{"compound": "Li2Be2SiTe5", "space_group": "P1", "method": "DFT-r2SCAN", "theoretical density [g cm⁻³]": 4.41, "cohesive energy per atom [eV/atom]": 3.22}
{"compound": "LiLuS₂", "space_group": "C2", "method": "DFT-r2SCAN", "theoretical density [g cm⁻³]": 5.27, "energy relative to competing phases [meV atom⁻¹]": 8, "cohesive energy per atom [eV/atom]": 5.04}
{"compound": "PtSiTa", "space_group": "Pnma", "method": "DFT-r2SCAN", "theoretical density [g cm⁻³]": 14.84, "energy relative to competing phases [meV atom⁻¹]": -34, "cohesive energy per atom [eV/atom]": 6.86, "N(E_F) [per eV per atom]": 0.48}
{"compound": "orthorhombic antiperovskite Ca₃OSi", "space_group": "Pnma", "method": "DFT-r2SCAN", "theoretical density [g cm⁻³]": 2.63, "cohesive energy per atom [eV/atom]": 4.39}
{"compound": "Ac₂MgO₄", "space_group": "I4/mmm", "method": "DFT-r2SCAN", "theoretical density [g cm⁻³]": 7.99, "cohesive energy per atom [eV/atom]": 6.15}
{"compound": "Ag₇NO₁₁", "space_group": "Fmm2", "method": "DFT-r2SCAN", "theoretical density [g cm⁻³]": 6.50, "energy relative to competing phases [meV atom⁻¹]": 2, "cohesive energy per atom [eV/atom]": 3.13, "N(E_F) [per eV per atom]": 0.40}
{"compound": "ClGeI", "space_group": "Pnma", "method": "r²SCAN+rVV10", "theoretical density [g cm⁻³]": 4.31, "energy relative to competing phases [meV atom⁻¹]": 17, "cohesive energy per atom [eV/atom]": 2.89}
{"compound": "CoO₂Pd", "space_group": "P6₃/mmc", "method": "DFT-r2SCAN", "theoretical density [g cm⁻³]": 8.00, "energy relative to competing phases [meV atom⁻¹]": -74, "cohesive energy per atom [eV/atom]": 4.69, "N(E_F) [per eV per atom]": 0.13}
{"compound": "Hf3SbN", "space_group": "Cmcm", "method": "r²SCAN+rVV10", "theoretical density [g cm⁻³]": 12.88, "cohesive energy per atom [eV/atom]": 6.64, "N(E_F) [per eV per atom]": 0.28}
{"compound": "La2NiScO6", "space_group": "P4/mmm", "method": "DFT-PBEsol", "theoretical density [g cm⁻³]": 6.648, "mean nearest-neighbour distance [Å]": 2.066, "unit cell dimension a [Å]": 3.941, "lattice constant c [Å]": 7.680, "⟨d⟩ from the Sc site to its 6 NNs [Å]": 1.991}
{"compound": "BEuO₅P", "space_group": "P3₁21", "method": "DFT-r2SCAN", "theoretical density [g cm⁻³]": 4.92, "energy relative to competing phases [meV atom⁻¹]": -8, "cohesive energy per atom [eV/atom]": 6.08}
{"compound": "FeO₆Pb₂Sb", "space_group": "R3", "method": "DFT-r2SCAN", "theoretical density [g cm⁻³]": 8.90, "energy relative to competing phases [meV atom⁻¹]": 56, "cohesive energy per atom [eV/atom]": 4.45}
{"compound": "CrN₂NaRb", "space_group": "P1̄", "method": "DFT-r2SCAN", "theoretical density [g cm⁻³]": 3.97, "energy relative to competing phases [meV atom⁻¹]": 47, "cohesive energy per atom [eV/atom]": 3.41}
{"compound": "AcAuPt", "space_group": "P6̄m2", "method": "DFT-r2SCAN", "theoretical density [g cm⁻³]": 13.51, "cohesive energy per atom [eV/atom]": 5.21, "N(E_F) [per eV per atom]": 0.47}
{"compound": "Cu2Sb-type AsFe₂", "method": "DFT-PBE", "theoretical density [g cm⁻³]": 8.06, "energy relative to competing phases [meV atom⁻¹]": 82, "cohesive energy per atom [eV/atom]": 4.33, "N(E_F) [per eV per atom]": 1.02}
{"compound": "Al₂O₆Te", "space_group": "P3̄1m", "method": "DFT-r2SCAN", "theoretical density [g cm⁻³]": 5.53, "energy relative to competing phases [meV atom⁻¹]": 90, "cohesive energy per atom [eV/atom]": 5.23}